## YAg (#221)
DFT (r2SCAN) results
electron phonon coupling lambda: 0.35
three lowest branches share of lambda: 61 %
superconducting temperature: 0.00 K
superconducting temperature anisotropic: 0.00 K
Sommerfeld coefficient with phonon enhancement: 3.5 mJ/(K² mol of formula units)
states of both spins at Fermi level: 0.56 per eV per atom
experiment: superconducting temperature 0.33 K (B2 (CsCl type))

## MgZn2-type ZrTc2
DFT (r2SCAN) results
electron phonon coupling lambda: 1.19
three lowest branches share of lambda: 20 %
superconducting temperature: 13 K
superconducting temperature anisotropic: 13 K
superconducting temperature by McMillan's formula: 13 K
superconducting temperature by Allen and Dynes formula: 14 K
experiment: superconducting temperature 7.6 K (C14)

## Y2Pt2In (P4/mbm)
PBEsol + spin-orbit coupling results
electron phonon coupling lambda: 0.62
three lowest branches share of lambda: 19 %
superconducting temperature: 1.8 K
superconducting temperature anisotropic: 2.0 K
superconducting temperature by McMillan's formula: 2.0 K
superconducting temperature by Allen and Dynes formula: 2.1 K

## HfZr2B6 (#191)
DFT (r2SCAN) results
electron phonon coupling lambda: 0.13
three lowest branches share of lambda: 15 %
superconducting temperature: 0.00 K
superconducting temperature anisotropic: 0.00 K
Sommerfeld coefficient with phonon enhancement: 2.1 mJ/(K² mol of formula units)
states of both spins at Fermi level: 0.09 per eV per atom

## C15 CaAl2 (Fd-3m)
DFT (r2SCAN) results
electron phonon coupling lambda: 0.34
three lowest branches share of lambda: 15 %
superconducting temperature: 0.00 K
superconducting temperature anisotropic: 0.00 K
Sommerfeld coefficient with phonon enhancement: 3.9 mJ/(K² mol of formula units)
states of both spins at Fermi level: 0.41 per eV per atom

## LaIn2Ge (#99)
DFT (r2SCAN) results
electron phonon coupling lambda: 0.35
three lowest branches share of lambda: 28 %
superconducting temperature: 0.00 K
superconducting temperature anisotropic: 0.00 K
Sommerfeld coefficient with phonon enhancement: 3.8 mJ/(K² mol of formula units)
states of both spins at Fermi level: 0.30 per eV per atom